With HSE06, we obtain for aluminum-site gallium in cubic TiMo2Al (F-43m) (1 in every 16 substituted) a near-Fermi-level density of states (DOS, window half-width ≈ 0.4 eV) of 0.742 states/eV per atom.
With mBEEF, we obtain for neutral nitrogen at an interstitial site in hexagonal Mg15Bi (P-6m2) (32-site supercell) a near-Fermi-level density of states (DOS, window half-width ≈ 0.4 eV) of 0.385 states/eV per atom.
Calculations on Sn2MoWO8 (Pmm2) (2 + 2 superlattice) with r²SCAN yield a near-Fermi-level density of states (DOS, window half-width ≈ 0.4 eV) of 0.568 states/eV per atom.
With r²SCAN, we obtain for rhombohedral Al5B2P2N5 (R3m) a near-Fermi-level density of states (DOS, window half-width ≈ 0.4 eV) of 0.095 states/eV per atom.
Calculations on orthorhombic YNiAl3 (Pnma) with LDA yield a near-Fermi-level density of states (DOS, window half-width ≈ 0.4 eV) of 0.453 states/eV per atom.
With PBEsol, we obtain for tetragonal Cu2AuSbSe4 (I-42m) a near-Fermi-level density of states (DOS, window half-width ≈ 0.4 eV) of 0.395 states/eV per atom, a Voigt–Reuss–Hill shear modulus of 17.07 GPa, a Young's modulus (Voigt–Reuss–Hill average) of 47.26 GPa, an elastic stiffness constant C11 of 82.30 GPa, an elastic stiffness constant C12 of 62.28 GPa and an elastic stiffness constant C13 of 60.35 GPa.
With MVS, we obtain for tetragonal Nb3WFe2 (P4/mmm) (NSP calculation) a near-Fermi-level density of states (DOS, window half-width ≈ 0.4 eV) of 1.018 states/eV per atom.
Calculations on a neutral arsenic vacancy in hexagonal HfTiAsP (P63mc) (32-site supercell) with PBEsol yield a near-Fermi-level density of states (DOS, window half-width ≈ 0.4 eV) of 0.418 states/eV per atom.
With LDA, we obtain for Sc substituting for Ca in BaSrCaFeO6 (F-43m) (1 in 4) a near-Fermi-level density of states (DOS, window half-width ≈ 0.4 eV) of 0.523 states/eV per atom, a spin polarization near E_F of -17.97 %, a total spin magnetic moment of the cell of 15.15 Bohr magnetons and a maximum local spin moment of 2.175 Bohr magnetons.
With vdW-DF2, we obtain for carbon-site phosphorus (site 2 of 3) in rhombohedral Ti4W4C5 (R3m) (1 in every 10 substituted) a near-Fermi-level density of states (DOS, window half-width ≈ 0.4 eV) of 0.538 states/eV per atom.
Calculations on a neutral rhodium vacancy (site 1 of 2) in orthorhombic Rh2Pt (Pnma) (24-site supercell) with r2SCAN+SOC yield a near-Fermi-level density of states (DOS, window half-width ≈ 0.4 eV) of 1.434 states/eV per atom.
With PBEsol, we obtain for boron-site gallium in CrB-type WB (1 in every 14 substituted) a near-Fermi-level density of states (DOS, window half-width ≈ 0.4 eV) of 0.382 states/eV per atom.
Calculations on orthorhombic Zr2TiV6Mn3 (Immm) (+0.5% strain applied along the [001] axis) with r2SCAN+rVV10 yield a near-Fermi-level density of states (DOS, window half-width ≈ 0.4 eV) of 0.999 states/eV per atom.
With r²SCAN, we obtain for neutral hydrogen at an interstitial site in trigonal HfTiBr6 (P-31m) (24-site supercell) a near-Fermi-level density of states (DOS, window half-width ≈ 0.4 eV) of 0.221 states/eV per atom, a spin polarization near E_F of 35.14 %, a total spin magnetic moment of the cell of 2.903 Bohr magnetons and a maximum local spin moment of 1.414 Bohr magnetons.
With PBEsol, we obtain for a neutral O vacancy in Sr2TiAlO6 (Fm-3m) (40-atom cell) a near-Fermi-level density of states (DOS, window half-width ≈ 0.4 eV) of 0.332 states/eV per atom.
Calculations on trigonal YCu3P2 (P-3m1) with SCAN yield a near-Fermi-level density of states (DOS, window half-width ≈ 0.4 eV) of 0.085 states/eV per atom.
Calculations on Cu2CdPbTe4 (Fmm2) with WC yield a near-Fermi-level density of states (DOS, window half-width ≈ 0.4 eV) of 0.355 states/eV per atom.
Calculations on boron-site aluminum in tetragonal Sc2Rh5B2Si (P4/mbm) (1 in every 8 substituted) with HSE06 yield a near-Fermi-level density of states (DOS, window half-width ≈ 0.4 eV) of 0.180 states/eV per atom.
Calculations on Sn6Se5S (P-62m) with PBEsol yield a near-Fermi-level density of states (DOS, window half-width ≈ 0.4 eV) of 0.214 states/eV per atom.
With r²SCAN, we obtain for Sr2CaIrSe6 (P21/c) a near-Fermi-level density of states (DOS, window half-width ≈ 0.4 eV) of 0.436 states/eV per atom.
With r²SCAN, we obtain for monoclinic IrCo2PdGa4 (C2/m) (ordered, space group C2/m) a near-Fermi-level density of states (DOS, window half-width ≈ 0.4 eV) of 0.341 states/eV per atom, a spin polarization near E_F of 9.46 %, a maximum local spin moment of 1.287 Bohr magnetons and a configurational energy (R-3m ordering taken as zero) of 3.328 meV atom⁻¹.
Calculations on hexagonal Co6ZrSi4 (P-6m2) with LDA yield a near-Fermi-level density of states (DOS, window half-width ≈ 0.4 eV) of 0.647 states/eV per atom.
With r²SCAN, we obtain for tetragonal Mg5FeNi2O8 (P4/mmm) (remark: not the ground state) a near-Fermi-level density of states (DOS, window half-width ≈ 0.4 eV) of 0.134 states/eV per atom, a spin polarization near E_F of -99.06 %, a Voigt–Reuss–Hill shear modulus of 106.5 GPa, a Young's modulus (Voigt–Reuss–Hill average) of 267.3 GPa, an elastic stiffness constant C11 of 304.1 GPa and an elastic stiffness constant C12 of 120.2 GPa.
With HSE06, we obtain for neutral oxygen at an interstitial site in hexagonal PtNi6Sn (P-6m2) (24-site supercell) (remark: doubtful: the cells may be in different spin or electronic states, so their differences needn't come from the stated change) a near-Fermi-level density of states (DOS, window half-width ≈ 0.4 eV) of 0.294 states/eV per atom, a spin polarization near E_F of -12.38 %, a total spin magnetic moment of the cell of 12.84 Bohr magnetons and a maximum local spin moment of 0.879 Bohr magnetons.